{"compound": "scandium selenite", "space_group": "P63/m", "method": "r2SCAN", "electrons per atom (filled shells, Sc 3d)": 1.2, "band centre from the valence band top (filled shells, Sc 3d) [eV]": -2.84, "electrons per atom (filled shells, Se 4p)": 2.1, "band centre from the valence band top (filled shells, Se 4p) [eV]": -4.45, "electrons per atom (filled shells, O 2p)": 4.9, "band centre from the valence band top (filled shells, O 2p) [eV]": -2.25}
{"compound": "La3Ni8Au", "space_group": "R3m", "method": "r2SCAN", "states at the Fermi level per eV per atom of its element (La 5d)": 0.32, "states at the Fermi level per eV per atom of its element (La 4f)": 0.033, "states at the Fermi level per eV per atom of its element (Ni 3d)": 0.54, "states at the Fermi level per eV per atom of its element (Au 5d)": 0.040}
{"compound": "C5H5Ag2Cl2NS", "space_group": "P21/c", "method": "r2SCAN+rVV10", "hole mass (along b) [m_e]": 6.9, "hole mass (at 15° from the normal to the bc plane) [m_e]": 12, "hole mass (at 15° from c) [m_e]": 19}
{"compound": "C3H4CuN3S", "space_group": "P21/c", "method": "r2SCAN + SOC", "valence spin splitting [meV]": 0.00, "valence spin splitting coefficient α [eV Å]": 0.00, "conduction spin splitting [meV]": 0.00, "conduction spin splitting coefficient α [eV Å]": 0.00}
{"compound": "Bi2CsF7", "space_group": "Cmmm", "method": "PBEsol", "transverse speed of sound in a polycrystal [km/s]": 1.711, "elastic Debye temperature [K]": 212.6}
{"compound": "CrRu6V5", "space_group": "Cmmm", "method": "r2SCAN", "mean Bader basin volume (V) [Å³]": 9.2, "mean Bader basin volume (Cr) [Å³]": 10.1, "mean Bader basin volume (Ru) [Å³]": 17.5}
{"compound": "Au3CsS2", "space_group": "P-3m1", "method": "HSE06", "electronic permittivity": 5.19, "refractive index": 2.28, "birefringence": 0.360, "reflectance below the gap": 0.152, "electronic polarisability [Å³ per formula unit]": 23.2}
{"compound": "β-gallium oxide", "space_group": "C2/m", "system": "Cl substitutional on O complexed with a Zr substitutional on Ga", "method": "r2SCAN", "binding energy (positive if they attract) (Cl_O(+1) + Zr_Ga(+1) → Cl_O–Zr_Ga(+2)) [eV]": -0.71}
{"compound": "Br5Hg6Se4Tl", "space_group": "I4/m", "method": "r2SCAN+rVV10", "volume [Å³ per atom]": 28.8}
{"compound": "γs-lithium iron silicate", "system": "at 300 K", "method": "r2SCAN+U", "lattice thermal conductivity within one 100 nm grain (a) [W/(m K)]": 5.9, "lattice thermal conductivity within one 100 nm grain (b) [W/(m K)]": 4.2, "lattice thermal conductivity within one 100 nm grain (c) [W/(m K)]": 3.6}
{"compound": "bilayer with ZnPS3 on top of SnSb2Te4", "method": "r2SCAN+rVV10 with HSE06 band edges", "remark": "this method failed a lab check: barrier for holes", "hole barrier from the lower sheet into the upper [eV]": 1.767}
{"compound": "WS2", "space_group": "P63/mmc", "system": "Fe migration by the interstitial mechanism, bulk 2H, charge +1, unpaired electrons: 3", "method": "HSE06", "migration barrier (within the (0 0 1) plane) [eV]": 0.40}
{"compound": "CoCs2O4Pd", "space_group": "C2/m", "method": "HSE06", "calculated band gap [eV]": 2.26}
{"compound": "YAgSe2", "space_group": "P-421m", "method": "PBEsol", "volume [Å³ per atom]": 23.5}
{"compound": "LaRu2YZn", "space_group": "Imm2", "method": "r2SCAN", "formation energy [eV per atom]": -0.30}
{"compound": "La2Si2O7(001)/CaCrO4(110)", "method": "r2SCAN+rVV10", "work of separation [J/m²]": 0.810, "shortest distance across [Å]": 2.24, "interface dipole [eV]": -0.652}
{"compound": "LaMgSn", "space_group": "P4/nmm", "system": "(100)-oriented surface, 9.2 Å film", "method": "r2SCAN+SOC", "density of states within about 0.2 eV of the Fermi level [states/eV per atom]": 0.739}
{"compound": "C2N3Ti2W3", "space_group": "P3m1", "system": "neutral W vacancy (site 2 of 3), 40-atom cell, from the pure elements", "method": "BLYP", "remark": "doubtful: it includes the strain energy of another functional's geometry", "formation energy [eV]": 2.45}
{"compound": "Ag2FeSnS4", "space_group": "I-42m", "method": "r2SCAN", "bulk over shear modulus": 3.55, "longitudinal sound speed [km/s]": 4.23, "transverse sound speed [km/s]": 1.91, "mean sound speed [km/s]": 2.16, "Debye temperature [K]": 226, "minimum lattice thermal conductivity [W/(m K)]": 0.56}
{"compound": "Zn5Se4Te", "space_group": "I-4m2", "system": "+2% biaxial strain in the (100) plane", "method": "r2SCAN", "energy relative to the unstrained cell [meV/atom]": 6.897, "mean in-plane stress, positive in tension [GPa]": 2.276}
{"compound": "GeMnTa", "space_group": "P-62m", "method": "r2SCAN", "electrons per atom (filled shells, Ta 5d)": 4.2, "band centre from the Fermi level (filled shells, Ta 5d) [eV]": -2.59, "electrons per atom (filled shells, Mn 3d)": 5.8, "band centre from the Fermi level (filled shells, Mn 3d) [eV]": -2.50, "electrons per atom (filled shells, Ge 4s)": 1.3, "band centre from the Fermi level (filled shells, Ge 4s) [eV]": -10.04}
{"compound": "MnTi(BO3)2", "space_group": "R-3", "method": "r2SCAN+U", "energy above hull [meV/atom]": 4, "density [g/cm³]": 3.82}
{"compound": "C16H24B2P2", "space_group": "P-1", "method": "GLLB-SC", "remark": "doubtful", "hole mass (harmonic mean over directions) [m_e]": 2.708}
{"compound": "ordered Y3Ru2Zn0.5Cd0.5", "space_group": "P4/mmm", "system": "1 + 1 superlattice", "method": "PET-OMAD-S (machine-learned potential)", "bulk modulus [GPa]": 87}